DFT results

HSE06+SOC run on Sr2PN3 (space group No. 64), holes finished: 600 K Seebeck coefficient when doped to 1e+18 carriers per cubic centimeter = 650 μV K⁻¹, 600 K Seebeck coefficient when doped to 1e+19 carriers per cubic centimeter = 453 μV K⁻¹, 600 K Seebeck coefficient when doped to 1e+20 carriers per cubic centimeter = 263 μV K⁻¹, 600 K Seebeck coefficient when doped to 1e+21 carriers per cubic centimeter = 106 μV K⁻¹
PBEsol run on GaAlBaSe4 (space group No. 40) finished: average electron effective mass = 0.41 mₑ
r2SCAN+rVV10 run on OsAg2Br6 (space group No. 148) finished: conduction-band density-of-states effective mass = 3.8 mₑ, effective density of states in the conduction band at 300 K = 1.8e+20 cm⁻³, energy distance to the next-lowest conduction band with the same spin orientation = 0.02 eV, effective hole mass = 4.1 mₑ, hole density-of-states effective mass = 5.8 mₑ, effective density of states at the valence band edge at 300 K = 3.5e+20 cm⁻³
vdW-DF2 run on NiHg (space group No. 221), -2.25% biaxial (001) strain at constant perpendicular cell length finished: lowest optical phonon frequency at Γ (imaginary shown as negative) = 142.8 1/cm
r²SCAN run on NiCo8S8 (space group Fm-3m) finished: Ni 3d contribution to N(EF) in states per eV per Ni atom = 0.35, Co 3d contribution to N(EF) in states per eV per Co atom = 0.59, S 3p contribution to N(EF) in states per eV per S atom = 0.16
r²SCAN run on Cu9Sc2La (space group No. 194) finished: dNN(Cu–Cu) = 2.47 Å, shortest Sc–Cu distance = 2.87 Å, shortest La–Cu distance = 2.93 Å
r²SCAN run on BaNb2Si4O14 (space group Cmm2) finished: K0 = 108 GPa
r2SCAN+U run on PuNiK2O6 (space group No. 139) finished: saturation magnetization = 0.18 T
r²SCAN run on MnPt7Ge2 (space group I4/mmm) finished: single-crystal elastic constant C11 = 280 GPa, single-crystal elastic constant C12 = 182 GPa, single-crystal elastic constant C13 = 175 GPa, single-crystal elastic constant C33 = 245 GPa, single-crystal elastic constant C44 = 66.8 GPa, single-crystal elastic constant C66 = 105 GPa
r2SCAN+rVV10 run on Pd3La3Te4 (space group No. 220) finished: average QTAIM charge of La = 1.60 e, average QTAIM charge of Pd = -0.64 e, average QTAIM charge of Te = -0.72 e
PBEsol on HSE06 bands+SOC run on AlSc3N4 (space group No. 65) (remark: doubtful) finished: orientation-averaged electron mobility at 300 K = 702.7 cm² V⁻¹ s⁻¹, directionally averaged hole mobility at 300 K = 378.2 cm² V⁻¹ s⁻¹
HSE06 run on ScIr2NiB (space group P4/mmm) finished: electronic density of states near the Fermi level (within about 0.4 eV) = 0.152 states/eV per atom